Calculated properties

## LiTiRhPb (F-43m)
PBEsol results
cell volume V (16 atoms): 252.8 Å³

## LaZn (R-3m)
PBEsol results
cell volume V (hexagonal axes, Z = 3): 150.5 Å³
volume per atom: 25.09 Å³

## BaAl4 (I4/mmm)
PET-OMAD-S (machine-learned potential) results
cell volume V (Z = 2): 229.4 Å³

## A15 Zr3Au (Pm-3n)
PBEsol results
cell volume V (8 atoms): 161.7 Å³
volume per atom: 20.21 Å³

## SrIn2P2 (P63/mmc)
r2SCAN+rVV10 results
cell volume V: 260.6 Å³
number of formula units Z: 2

## Ba3Ga2Ge3 (Cmcm)
r²SCAN results
cell volume V (32 atoms): 917.1 Å³

## MgHgCd2Te4 (R3m)
HSE06 results
cell volume V (hexagonal axes, 24 atoms): 838.7 Å³
volume per atom: 34.94 Å³

## YScMn2O6 (P-3m1)
MACE-MPA-0 (machine-learned potential) results
remark: not the ground state
cell volume V: 123.7 Å³
number of atoms in the cell: 10
volume per atom: 12.37 Å³

## BaMgAsBr (P4/nmm)
PET-OMAD-S (machine-learned potential) results
cell volume V (Z = 2): 228.0 Å³

## LiCaGaF6 (P312)
PET-MAD-S 1.6+D3(BJ) (machine-learned potential) results
cell volume V (Z = 1): 107.3 Å³

## SrSiF (R-3m)
PBEsol results
cell volume V (hexagonal axes, 18 atoms): 353.0 Å³

## KHgAs (P63/mmc)
PBEsol results
cell volume V (6 atoms): 177.2 Å³

## Na15Sc7Ir8O30 (C2/m)
HSE06 results
cell volume V (120 atoms): 1344 Å³

## RbK2Bi2InS6 (P-3m1)
r2SCAN+rVV10 results
cell volume V (12 atoms): 314.3 Å³

## MgAl (R-3m)
EAM (force field) results
cell volume V (hexagonal axes): 115.5 Å³
number of formula units Z: 3

## PtSnTe3S (P3m1)
LDA results
remark: doubtful: it relaxed to a cell whose proportions differ from the given one's by over 8%
cell volume V (Z = 1): 144.5 Å³

## RuPdSb (F-43m)
PBEsol results
cell volume V: 218.1 Å³
number of atoms in the cell: 12

## La4N3H3 (P2/m)
PET-OMAD-S (machine-learned potential) results
cell volume V: 163.5 Å³
number of atoms in the cell: 10

## Fe2CoPt (Immm)
PET-OMat-S (machine-learned potential) results
cell volume V: 102.0 Å³
number of atoms in the cell: 8
volume per atom: 12.75 Å³

## Cd4SeS2Te (Pmm2)
r²SCAN results
cell volume V: 228.4 Å³
number of formula units Z: 1

## ZrCo3Al2 (P4/mmm)
r²SCAN results
cell volume V: 76.50 Å³
number of atoms in the cell: 6
volume per atom: 12.75 Å³

## In3PAs2 (P3m1)
PET-OMat-S (machine-learned potential) results
cell volume V: 171.4 Å³
number of formula units Z: 1
volume per atom: 28.57 Å³

## MoO2 (I4/m)
r2SCAN+U results
cell volume V: 1014 Å³
number of atoms in the cell: 72

## CaY2Zn6 (P6/mmm)
r²SCAN results
cell volume V (9 atoms): 182.2 Å³